Computed values

Cu2FeInSe4 (I-42m) by r²SCAN → hull distance 32 meV per atom, cohesive energy E_c 3.56 eV per atom, ρ_calc 5.57 g/cm3
Ag2MgGeSe4 (I-4) by r2SCAN+rVV10 → relative change in cell parameter a (%) for a relative volume change of 1% 0.30, linear strain along c (%) per 1% increase in volume 0.40
fcc Rb by r²SCAN → density of electronic states at ε_F 0.84 per eV per atom
Sc6Cu7Zn16 (Fm-3m) by r²SCAN → stiffness coefficient c11 164 GPa, stiffness coefficient c12 79.4 GPa, stiffness coefficient c44 73.8 GPa
zinc-blende GaN (F-43m), Ga self-interstitial, under the most favorable growth conditions for the defect by r2SCAN with HSE06 band edges (remark: further charges may be stable) → formation energy in the +3 charge state with the Fermi level at the valence band maximum 0.95 eV
Bi4Sb2S9 (C2/c) by r2SCAN+rVV10 → stiffness coefficient c46 -3.8 GPa
beta-NiC2O4, neutral C-site vacancy, 28-atom supercell by DFT-LDA (remark: not the ground state; doubtful) → calculated max. energy gap near E_F 0.276 eV
SnN2Se2 (C2/m) by r2SCAN+rVV10 → rate of change of the band gap with pressure -15.9 meV/GPa, calculated bandgap volume deformation potential α_V 0.18 eV, calculated a_V (lowest direct gap) -0.08 eV, bulk modulus 11.2 GPa
Ba2SrSnO (P4/mmm) by DFT-LDA → atomic volume 29.0 Å³ per atom
Y3Sc2Sb3 (P63/mcm) by r2SCAN+rVV10 → density of states at the Fermi level with spin-orbit coupling 0.59 per eV per atom
RbSnS4 (P21/c) by r2SCAN+rVV10 → hull distance 0.0 meV per atom, cohesive energy E_c 3.48 eV per atom, ρ_calc 3.29 g/cm3, formation energy with SOC -0.712 eV per atom; vs lab value: density 3.29 g/cm³ (α, monoclinic, calculated from X-ray cell)
InNiSn (F-43m), neutral In-on-Ni antisite, 24-atom cell by WC → density of states within about 0.4 eV of the Fermi energy 0.364 states/eV per atom